Simulation summary

HSE run on Pb₂HfTiO₆ in P4/mmm, tetragonal finished: strong-absorption edge at α = 10 × 10⁴ cm⁻¹ = 4.168 eV, reflectance at 589 nm = 18.99 %, index of refraction n for 589 nm light = 2.545, k at 589 nm = 0.000, index of refraction n for 193 nm light = 2.363, k at 193 nm = 1.792
PBEsol+D3(BJ) run on Ca₃PSb in Pmmn, orthorhombic finished: strong-absorption edge at α = 10 × 10⁴ cm⁻¹ = 1.616 eV, reflectance at 589 nm = 41.04 %, index of refraction n for 589 nm light = 4.081, k at 589 nm = 1.368, index of refraction n for 193 nm light = 1.132, k at 193 nm = 1.763
r2SCAN+D3(BJ) run on selenium(VI) oxide (SeO₃) in P-42₁c, tetragonal finished: strong-absorption edge at α = 10 × 10⁴ cm⁻¹ = 3.912 eV, reflectance at 589 nm = 11.19 %, index of refraction n for 589 nm light = 2.005, k at 589 nm = 0.000, index of refraction n for 193 nm light = 1.973, k at 193 nm = 0.366
evGW0@r2SCAN run on Pb₂YSbO₆ in Fm-3m, cubic finished: strong-absorption edge at α = 10 × 10⁴ cm⁻¹ = 3.766 eV, reflectance at 589 nm = 18.41 %, index of refraction n for 589 nm light = 2.503, k at 589 nm = 0.000, index of refraction n for 193 nm light = 2.001, k at 193 nm = 1.739
HSE run on Bi₂AlS₄I in C2/m, monoclinic, +1% isotropic strain within the (001) plane finished: strong-absorption edge at α = 10 × 10⁴ cm⁻¹ = 2.979 eV, reflectance at 589 nm = 27.88 %, index of refraction n for 589 nm light = 3.237, k at 589 nm = 0.004, index of refraction n for 193 nm light = 1.265, k at 193 nm = 1.688
r²SCAN run on InSnO₃ in P-31m, trigonal, -1.6% isotropic strain within the (0001) plane finished: strong-absorption edge at α = 10 × 10⁴ cm⁻¹ = 3.207 eV, reflectance at 589 nm = 15.21 %, index of refraction n for 589 nm light = 2.270, k at 589 nm = 0.124, index of refraction n for 193 nm light = 1.553, k at 193 nm = 0.695
HSEsol run on Cd₂MgSe₂Te in P3m1, trigonal finished: strong-absorption edge at α = 10 × 10⁴ cm⁻¹ = 3.049 eV, reflectance at 589 nm = 20.30 %, index of refraction n for 589 nm light = 2.624, k at 589 nm = 0.189, index of refraction n for 193 nm light = 1.922, k at 193 nm = 1.739
r2SCAN0 run on LiAg3Cl4 in I-42m finished: strong-absorption edge at α = 10 × 10⁴ cm⁻¹ = 6.347 eV, reflectance at 589 nm = 6.984 %, index of refraction n for 589 nm light = 1.718, k at 589 nm = 0.000, index of refraction n for 193 nm light = 1.940, k at 193 nm = 0.163
r²SCAN run on SrMgO₄ in C2, monoclinic, +0.5% isotropic strain within the (100) plane finished: strong-absorption edge at α = 10 × 10⁴ cm⁻¹ = 4.055 eV, reflectance at 589 nm = 8.809 %, index of refraction n for 589 nm light = 1.844, k at 589 nm = 0.000, index of refraction n for 193 nm light = 1.994, k at 193 nm = 0.139
MS2 run on HfZrSi₂C₄ in P3m1, trigonal finished: strong-absorption edge at α = 10 × 10⁴ cm⁻¹ = 1.105 eV, reflectance at 589 nm = 25.59 %, index of refraction n for 589 nm light = 2.861, k at 589 nm = 0.687, index of refraction n for 193 nm light = 2.670, k at 193 nm = 2.082
GGA-PBEsol run on Rb₃ReO₄ in Imm2, orthorhombic finished: strong-absorption edge at α = 10 × 10⁴ cm⁻¹ = 2.843 eV, reflectance at 589 nm = 12.35 %, index of refraction n for 589 nm light = 2.049, k at 589 nm = 0.233
r²SCAN run on Mg₂Hg₅S₅Se₂ in Cm, monoclinic finished: strong-absorption edge at α = 10 × 10⁴ cm⁻¹ = 2.000 eV, reflectance at 589 nm = 23.98 %, index of refraction n for 589 nm light = 2.818, k at 589 nm = 0.501, index of refraction n for 193 nm light = 2.239, k at 193 nm = 1.333
r²SCAN run on AgInS2 in Pna21 finished: strong-absorption edge at α = 10 × 10⁴ cm⁻¹ = 2.708 eV, reflectance at 589 nm = 21.36 %, index of refraction n for 589 nm light = 2.692, k at 589 nm = 0.247, index of refraction n for 193 nm light = 2.324, k at 193 nm = 1.554 [experiment: AgInS2 (chalcopyrite, I-42d): refractive index 2.5]
HSEsol run on MgLi2SiS4 in I-42m, on the lattice of MgLi2SiSe4 finished: strong-absorption edge at α = 10 × 10⁴ cm⁻¹ = 4.774 eV, reflectance at 589 nm = 11.70 %, index of refraction n for 589 nm light = 2.039, k at 589 nm = 0.000, index of refraction n for 193 nm light = 2.533, k at 193 nm = 1.048
TASK run on MgCu₂SiTe₃S in Pc, monoclinic finished: strong-absorption edge at α = 10 × 10⁴ cm⁻¹ = 2.600 eV, reflectance at 589 nm = 25.63 %, index of refraction n for 589 nm light = 3.050, k at 589 nm = 0.060, index of refraction n for 193 nm light = 2.392, k at 193 nm = 1.890
r²SCAN run on Zn₃MgS₄ in Cmmm, orthorhombic finished: strong-absorption edge at α = 10 × 10⁴ cm⁻¹ = 3.217 eV, reflectance at 589 nm = 24.90 %, index of refraction n for 589 nm light = 2.992, k at 589 nm = 0.029, index of refraction n for 193 nm light = 2.149, k at 193 nm = 2.454
GGA-PBEsol run on CaLaBiZrO6 in R3, on the lattice of SrLaBiZrO6 finished: strong-absorption edge at α = 10 × 10⁴ cm⁻¹ = 3.900 eV, reflectance at 589 nm = 16.68 %, index of refraction n for 589 nm light = 2.381, k at 589 nm = 0.000, index of refraction n for 193 nm light = 1.899, k at 193 nm = 1.647
GGA-PBEsol run on BeZn3Se2Te2 in Pmm2 finished: strong-absorption edge at α = 10 × 10⁴ cm⁻¹ = 2.510 eV, reflectance at 589 nm = 28.36 %, index of refraction n for 589 nm light = 3.269, k at 589 nm = 0.167, index of refraction n for 193 nm light = 1.657, k at 193 nm = 2.504
HSE run on wurtzite-stannite CZSiS finished: strong-absorption edge at α = 10 × 10⁴ cm⁻¹ = 4.197 eV, reflectance at 589 nm = 18.07 %, index of refraction n for 589 nm light = 2.478, k at 589 nm = 0.000, index of refraction n for 193 nm light = 2.666, k at 193 nm = 1.325
r²SCAN run on Ca₃CrO₆ in R3, rhombohedral finished: strong-absorption edge at α = 10 × 10⁴ cm⁻¹ = 1.285 eV, reflectance at 589 nm = 35.00 %, index of refraction n for 589 nm light = 2.406, k at 589 nm = 1.790, index of refraction n for 193 nm light = 2.466, k at 193 nm = 0.335